DFT results

K2PtCl6 [I4/m]
functional: r2SCAN+rVV10
enthalpy of formation: -1.52 eV atom⁻¹
experimental value: K2PtCl6 (Fm-3m): formation enthalpy -1259 kJ/mol (298.15 K)